- gamma-manganese sulfide [No. 186]: r2SCAN+rVV10 formation energy per atom -1.10 eV atom⁻¹ [expt.: MnS (alabandite, Fm-3m): formation enthalpy -213.8 kJ/mol (298.15 K)]
- lithium nickel copper boride (Li2Ni3CuB3) [No. 21]: r2SCAN formation energy per atom -0.28 eV atom⁻¹
- potassium copper thorium sulfide (K2Cu2ThS4) [No. 12]: r2SCAN+rVV10 formation energy per atom -1.43 eV atom⁻¹
- Fe(OH)Cl2·H2O [No. 1]: r2SCAN+rVV10 formation energy per atom -1.16 eV atom⁻¹
- zirconium carbosulfide MAX phase: r2SCAN formation energy per atom -1.55 eV atom⁻¹
- NiAs-type aluminum phosphide: r2SCAN formation energy per atom -0.44 eV atom⁻¹ [expt.: AlP (zincblende, F-43m): formation enthalpy -164.4 kJ/mol (298.15 K)]
- titanium rhenium boride (Ti2ReB2) [No. 127]: r2SCAN formation energy per atom -0.90 eV atom⁻¹
- Li-Sr-Ga compound LiSrGa3 [No. 166]: r2SCAN formation energy per atom -0.51 eV atom⁻¹